{"compound": "LiAc2NpS5", "space_group": "Cmc21", "system": "recoil-free γ-ray resonance absorption by neptunium-237", "method": "r2SCAN", "Np isomer shift δ (vs. NpAl2) [mm/s]": 22}